DFT results

We ran DFT-r2SCAN on Y6SiSe2S3 (space group C2/m) and found that its energy above hull is 9 meV/atom, its cohesive energy is 5.62 eV/atom, its states at Fermi level is 0.34 per eV per atom, its unenhanced Sommerfeld coefficient is 9.7 mJ/(mol K²) and its density is 4.96 g/cm³. We ran DFT-r2SCAN on AlNi6V3 (space group P2_1/m) and found that its energy above hull is 39 meV/atom, its cohesive energy is 4.82 eV/atom, its states at Fermi level is 0.77 per eV per atom, its unenhanced Sommerfeld coefficient is 18.1 mJ/(mol K²) and its density is 7.76 g/cm³. When AlPt5Si (space group P4/mmm) is calculated with DFT-r2SCAN, the energy above hull is 11 meV/atom, the cohesive energy is 5.98 eV/atom, the states at Fermi level is 0.43 per eV per atom, the unenhanced Sommerfeld coefficient is 7.07 mJ/(mol K²), the density is 16.23 g/cm³ and the formation energy with spin-orbit coupling is -0.709 eV/atom. When CoLaC2 (space group Amm2) is calculated with DFT-r2SCAN, the energy above hull is 21 meV/atom, the cohesive energy is 6.26 eV/atom, the states at Fermi level is 0.30 per eV per atom, the unenhanced Sommerfeld coefficient is 2.88 mJ/(mol K²) and the density is 6.77 g/cm³. When ZrHfAs (space group P-62m) is calculated with DFT-r2SCAN, the energy above hull is 39 meV/atom, the cohesive energy is 5.92 eV/atom, the states at Fermi level is 0.47 per eV per atom, the unenhanced Sommerfeld coefficient is 3.33 mJ/(mol K²), the density is 9.83 g/cm³ and the formation energy with spin-orbit coupling is -0.952 eV/atom. We ran r²SCAN+rVV10 on Ti2PaLi3Te6 (space group C2/m) and found that its energy above hull is 18 meV/atom, its cohesive energy is 4.06 eV/atom, its states at Fermi level is 0.07 per eV per atom, its unenhanced Sommerfeld coefficient is 1.8 mJ/(mol K²), its density is 6.07 g/cm³ and its formation energy with spin-orbit coupling is -1.008 eV/atom. We ran DFT-r2SCAN on Ir3Ni (space group I4/mmm) and found that its energy above hull is 58 meV/atom, its cohesive energy is 6.46 eV/atom, its states at Fermi level is 0.88 per eV per atom, its unenhanced Sommerfeld coefficient is 8.32 mJ/(mol K²), its density is 19.55 g/cm³ and its formation energy with spin-orbit coupling is 0.034 eV/atom. We ran DFT-r2SCAN on Sn6Ta6Y (space group P6/mmm) and found that its energy above hull is 0.0 meV/atom, its cohesive energy is 5.73 eV/atom, its states at Fermi level is 0.16 per eV per atom, its unenhanced Sommerfeld coefficient is 4.9 mJ/(mol K²), its density is 11.42 g/cm³ and its formation energy with spin-orbit coupling is -0.244 eV/atom. When Tl5Pr3 (space group Cmcm) is calculated with DFT-r2SCAN (remark: 4f levels left out), the energy above hull is 0.0 meV/atom, the states at Fermi level is 0.54 per eV per atom, the unenhanced Sommerfeld coefficient is 10.16 mJ/(mol K²), the density is 10.33 g/cm³ and the formation energy with spin-orbit coupling is -0.550 eV/atom. When PdNi15Ge4 (space group P4/mmm) is calculated with DFT-r2SCAN, the energy above hull is 47 meV/atom, the cohesive energy is 4.64 eV/atom, the states at Fermi level is 0.76 per eV per atom, the unenhanced Sommerfeld coefficient is 35.8 mJ/(mol K²) and the density is 9.48 g/cm³. When LaRh3BAs (space group Cmcm) is calculated with DFT-r2SCAN, the energy above hull is 70 meV/atom, the cohesive energy is 5.69 eV/atom, the states at Fermi level is 0.38 per eV per atom, the unenhanced Sommerfeld coefficient is 5.40 mJ/(mol K²) and the density is 8.71 g/cm³. We ran DFT-r2SCAN on MgCoRh2N (space group P4/mmm) and found that its energy above hull is 144 meV/atom, its cohesive energy is 4.60 eV/atom, its states at Fermi level is 0.55 per eV per atom, its unenhanced Sommerfeld coefficient is 6.50 mJ/(mol K²) and its density is 8.09 g/cm³. We ran DFT-r2SCAN on Mg6AuIn (space group P4/mmm) and found that its energy above hull is 56 meV/atom, its cohesive energy is 2.23 eV/atom, its states at Fermi level is 0.33 per eV per atom, its unenhanced Sommerfeld coefficient is 6.32 mJ/(mol K²), its density is 4.64 g/cm³ and its formation energy with spin-orbit coupling is -0.224 eV/atom. We ran DFT-r2SCAN on NbTi3C2P2 (space group P3m1) and found that its energy above hull is 8 meV/atom, its cohesive energy is 6.40 eV/atom, its states at Fermi level is 0.40 per eV per atom, its unenhanced Sommerfeld coefficient is 7.44 mJ/(mol K²) and its density is 5.21 g/cm³. We ran DFT-r2SCAN on Rh4NiY2P3 (space group P-4m2) and found that its energy above hull is 63 meV/atom, its cohesive energy is 5.56 eV/atom, its states at Fermi level is 0.53 per eV per atom, its unenhanced Sommerfeld coefficient is 12.6 mJ/(mol K²) and its density is 7.82 g/cm³. We ran DFT-r2SCAN on RuTiSi (space group Ima2) and found that its energy above hull is 0.0 meV/atom, its cohesive energy is 6.14 eV/atom, its states at Fermi level is 0.31 per eV per atom, its unenhanced Sommerfeld coefficient is 2.19 mJ/(mol K²) and its density is 6.95 g/cm³.